Computed values

| compound | space group | theory | result |
|---|---|---|---|
| ScRhPdGa | I-4m2 | r2SCAN | mean Bader charge (Sc) 1.59 e; mean Bader charge (Rh) -0.97 e; mean Bader charge (Pd) -0.84 e; mean Bader charge (Ga) 0.22 e |
| La4GeSi | Pmmn | r2SCAN | mean Bader charge (La) 0.92 e; mean Bader charge (Ge) -1.83 e; mean Bader charge (Si) -1.86 e |
| NdOs2Si2 | I4/mmm, No. 139 | r2SCAN | mean Bader charge (Nd) 1.65 e; mean Bader charge (Os) -1.46 e; mean Bader charge (Si) 0.63 e |
| CdHg3S4 | Pmn21, No. 31 | r²SCAN+rVV10 | mean Bader charge (Hg) 0.60 e; mean Bader charge (Cd) 0.94 e; mean Bader charge (S) -0.68 e |
| C3La2Rh5 | P4/mbm, No. 127 | r2SCAN | mean Bader charge (La) 1.67 e; mean Bader charge (Rh) -0.23 e; mean Bader charge (C) -0.73 e |
| AlCoCuTa | F-43m, No. 216 | r2SCAN | mean Bader charge (Ta) 1.02 e; mean Bader charge (Co) -1.60 e; mean Bader charge (Cu) -0.96 e; mean Bader charge (Al) 1.54 e |
| Mg3Zn | Cmcm, No. 63 | r2SCAN | mean Bader charge (Zn) -3.12 e |
| AuCaZn | Pnma, No. 62 | r2SCAN | mean Bader charge (Ca) 1.41 e; mean Bader charge (Au) -1.41 e; mean Bader charge (Zn) 0.01 e |
| CrAu14Sb | Amm2 | r2SCAN | mean Bader charge (Cr) 0.95 e; mean Bader charge (Au) -0.10 e; mean Bader charge (Sb) 0.43 e |
| B3ScV | Cmcm, No. 63 | r2SCAN | mean Bader charge (Sc) 1.57 e; mean Bader charge (V) 1.11 e; mean Bader charge (B) -0.89 e |
| YMgRhIr | F-43m | r2SCAN | mean Bader charge (Y) 1.64 e; mean Bader charge (Mg) 1.59 e; mean Bader charge (Rh) -1.28 e; mean Bader charge (Ir) -1.95 e |
| CdBO2(OH) | P21/c | r2SCAN | mean Bader charge (Cd) 1.41 e; mean Bader charge (H) 0.64 e; mean Bader charge (B) 2.41 e; mean Bader charge (O) -1.49 e |
| SbY5Zn2 | I4/mcm, No. 140 | r2SCAN | mean Bader charge (Y) 1.33 e; mean Bader charge (Zn) -2.08 e; mean Bader charge (Sb) -2.19 e |
| Hf2Si4Zr3 | P21/c, No. 14 | r2SCAN | mean Bader charge (Hf) 1.40 e; mean Bader charge (Zr) 1.25 e; mean Bader charge (Si) -1.64 e |
| BiLa5S4 | C2/m, No. 12 | r²SCAN+rVV10 | mean Bader charge (La) 1.56 e; mean Bader charge (Bi) -1.56 e; mean Bader charge (S) -1.56 e |
| C5H8AgBrN2 | C2/m | r²SCAN+rVV10 | mean Bader charge (Ag) 0.36 e; mean Bader charge (C) 0.45 e; mean Bader charge (N) -1.34 e; mean Bader charge (H) 0.08 e; mean Bader charge (Br) -0.59 e |
| beta-MgO4S | - | r2SCAN | mean Bader charge (Mg) 1.79 e; mean Bader charge (S) 4.11 e; mean Bader charge (O) -1.48 e |
| FePd2 | P-3m1, No. 164 | r2SCAN | mean Bader charge (Fe) 0.56 e; mean Bader charge (Pd) -0.28 e |
| F3Mn2O | C2/m, No. 12 | r²SCAN+U | mean Bader charge (Mn) 1.79 e; mean Bader charge (O) -1.17 e; mean Bader charge (F) -0.80 e |
| C14H10HgN6S2 | C2/c, No. 15 | r²SCAN+rVV10 | mean Bader charge (Hg) 0.74 e; mean Bader charge (C) 0.33 e; mean Bader charge (N) -1.14 e; mean Bader charge (H) 0.11 e; mean Bader charge (S) 0.23 e |
| Nb2Rh9Ga | P4/mmm | r2SCAN | mean Bader charge (Nb) 1.51 e; mean Bader charge (Rh) -0.41 e; mean Bader charge (Ga) 0.65 e |
| Co5Ga3Sn2 | Cmcm, No. 63 | r2SCAN | mean Bader charge (Co) -0.26 e; mean Bader charge (Ga) 0.24 e; mean Bader charge (Sn) 0.29 e |
| orthorhombic Se2Si | Ibam, No. 72 | r²SCAN+rVV10 | mean Bader charge (Si) 2.25 e; mean Bader charge (Se) -1.12 e |
| Ag2Ba6Rh | P21/c, No. 14 | r2SCAN | mean Bader charge (Ba) 0.82 e; mean Bader charge (Rh) -1.87 e; mean Bader charge (Ag) -1.54 e |